First-principles data

Ga2RuNiZr8 (P422, tetragonal) by PBEsol => unit cell volume (12 atoms) 230.3 Å³
Mg5Ca3LiP5S (P3m1, trigonal) by HSE06 => cell volume (Z = 1) 316.5 Å³